Calculated properties

FrMoBr₆ in No. 15 by r2SCAN+U+rVV10 -> field gradient Vzz (Fr) -5.13 ×10²¹ V/m², field gradient's asymmetry (Fr) 0.56, field gradient Vzz (Mo) 11.4 ×10²¹ V/m², field gradient's asymmetry (Mo) 0.71, quadrupole coupling size (Mo) 6.06 MHz, highest NQR line (Mo) 1.68 MHz